When Hf2S10Sn3 (C2/m) is calculated with rev-vdW-DF2, the unit-cell volume (30 atoms) is 685.3 Å³ and the volume per atom is 22.84 Å³.
We ran PBEsol on C2P2Ta3Ti (P3m1) and found that its unit-cell volume (8 atoms) is 103.7 Å³ and its volume per atom is 12.97 Å³.
When ordered InAs0.75Sb0.25 (P-4m2) is calculated with GFN1-xTB (tight binding), the unit-cell volume is 237.8 Å³ and the number of atoms in the cell is 8.
We ran r2SCAN+rVV10 on NbTe8Ti4 (C2/m) and found that its unit-cell volume is 678.3 Å³, its number of formula units Z is 2 and its volume per atom is 26.09 Å³.
When PtTi2 (Fm-3m) is calculated with WC, the unit-cell volume (12 atoms) is 222.1 Å³.
We ran PET-OMat-S (machine-learned potential) on MgO2Zn (P3m1) and found that its unit-cell volume is 197.0 Å³ and its number of formula units Z is 4.
When C2NbTi (R3m) is calculated with r2SCAN+rVV10, the unit-cell volume (hexagonal axes) is 132.1 Å³ and the number of atoms in the cell is 12.
We ran PBEsol on AlPd9Sn2 (P4/mmm) and found that its unit-cell volume is 182.7 Å³, its number of formula units Z is 1 and its volume per atom is 15.22 Å³.
When C9H10F6O5 (P2_1) is calculated with r2SCAN+rVV10, the unit-cell volume is 577.2 Å³, the number of atoms in the cell is 60 and the volume per atom is 9.620 Å³.
We ran HSE06 on C2Ge8PbSi8Sn (P1) and found that its unit-cell volume is 402.1 Å³ and its number of formula units Z is 1.
We ran r²SCAN on N2ScTa (P6_3/mmc) and found that its unit-cell volume (Z = 2) is 85.76 Å³.
We ran PBEsol on Cd4Zn2S3Te3 (Cm) and found that its unit-cell volume (24 atoms) is 644.3 Å³.
We ran r²SCAN on RbCa2O6At (R-3) and found that its unit-cell volume (hexagonal axes) is 504.0 Å³ and its number of atoms in the cell is 30.
When Ag4Ga3InSb4 (Pm) is calculated with PET-OMat-S (machine-learned potential), the unit-cell volume is 271.8 Å³ and the number of atoms in the cell is 12.
When FeCoPd (P3m1) is calculated with PBEsol, the unit-cell volume (Z = 1) is 37.02 Å³.
We ran MACE-MPA-0 (machine-learned potential) on CuRhSnTi (F-43m) and found that its unit-cell volume (16 atoms) is 252.5 Å³.
We ran r²SCAN on Al2As3Ga3N2 (Cm) and found that its unit-cell volume (Z = 2) is 344.7 Å³.
We ran PET-OMAD-S (machine-learned potential) on CVW (Pmn2_1) and found that its unit-cell volume (6 atoms) is 68.78 Å³ and its volume per atom is 11.46 Å³.
When ClO2SbSr (P2_1/m) is calculated with PBEsol, the unit-cell volume (10 atoms) is 208.4 Å³.
We ran PBEsol on AgAs2Na5 (R-3m) and found that its unit-cell volume (hexagonal axes) is 561.1 Å³ and its number of atoms in the cell is 24.
When ORb (P6_3/mmc) is calculated with PBE, the unit-cell volume (8 atoms) is 178.1 Å³.
We ran PBEsol on AsCa2N3 (Cmc2_1) and found that its unit-cell volume (24 atoms) is 357.5 Å³.
When C4MoTaTi2 (Cm) is calculated with PET-OMAD-S (machine-learned potential), the unit-cell volume is 163.5 Å³ and the number of formula units Z is 2.
When BaHfO6SnSr (F-43m) is calculated with HSE06, the unit-cell volume is 558.0 Å³ and the number of atoms in the cell is 40.
When MoRuSi (Pnma) is calculated with PET-MAD-S 1.6 (machine-learned potential), the unit-cell volume is 166.1 Å³ and the number of atoms in the cell is 12.
We ran r2SCANh on ordered Hg0.5Cd0.5O (C2/m) and found that its unit-cell volume is 128.1 Å³ and its number of atoms in the cell is 8.
When Fe3O6Ti (R3) is calculated with SevenNet-0 (machine-learned potential), the unit-cell volume (hexagonal axes, 30 atoms) is 321.9 Å³.
We ran r²SCAN on CdHg2Te3 (P3m1) and found that its unit-cell volume (Z = 1) is 212.9 Å³ and its volume per atom is 35.49 Å³.
We ran HISS+SOC on RhAs (Pnma) and found that its unit-cell volume (8 atoms) is 120.9 Å³.
When Ba10Cu5O17 (P-1) is calculated with r²SCAN, the unit-cell volume is 522.2 Å³, the number of atoms in the cell is 32 and the volume per atom is 16.32 Å³.
We ran r²SCAN on anatase titanium dioxide and found that its unit-cell volume (Z = 4) is 136.8 Å³ and its volume per atom is 11.40 Å³.
When Ag2ErTe4Tm (Cmm2) is calculated with r2SCAN+rVV10, the unit-cell volume is 455.0 Å³, the number of atoms in the cell is 16 and the volume per atom is 28.44 Å³.